First-principles data

Pd5Cu3 (C2/m)
functional: HSE
unit cell volume (Z = 4): 452.8 Å³